{"compound": "Ra4Nb3VO12", "space_group": "Im-3m", "method": "r2SCAN meta-GGA", "magnon bandwidth [meV]": 121}
{"compound": "ScMnGa", "space_group": "Imma", "method": "r2SCAN meta-GGA", "remark": "With all its spins parallel, the crystal lies 35 meV per spin above this order in r2SCAN, which is far less than in the model. So its spins don't follow the model, and none of these values can be relied on", "magnon bandwidth [meV]": 178}
{"compound": "ZrTiSn", "space_group": "P4/nmm", "method": "r2SCAN meta-GGA", "magnon bandwidth [meV]": 577}